DFT results

formula; symmetry; theory; mass-specific heat capacity at room temperature [J/(g K)]; electronic contribution to the heat capacity [J/(mol K)]
orthorhombic LaRhGe₂; Cmcm, #63; DFT (r2SCAN); 0.254; 1.2